Simulation summary

Crystal & Space group & Method & Result \\
\hline
cadmium scandium bismuth oxide (Cd$_2$ScBiO$_6$) & No. 146 & PBE0+SOC & unit-cell volume (hexagonal axes, 30 atoms) 385.3 Å³ \\
CsNa2CuO2 & Pnnm & r2SCAN meta-GGA & volume of the conventional unit cell (Z = 2) 226.2 Å³ \\
KLi2As & Pmmn & r2SCAN+rVV10 & conventional cell volume (8 atoms) 183.0 Å³ \\
MgHfO3 & R-3 & SevenNet-0 (machine-learned potential) & cell volume V (hexagonal axes) 351.4 Å³; number of atoms in the cell 30 \\